Simulation summary

With r²SCAN, initial state alone, we obtain for tetragonal Li₄O₅U (#87) (element: O) a mean initial-state E_B(O 1s) of 526.67 eV and an initial-state ΔE_B of O 1s (max − min over sites) of 0.14 eV.